DFT results

formula  space group  theory  remark  result
magnesium chromium molybdenum oxide MgCrMoO6  Cm  HSE  another spin order may be lower  total magnetic moment 2.00 μB per formula unit
intermetallic TiRhIn  P-62m  r²SCAN  -  total spin moment per formula unit 0.13 μB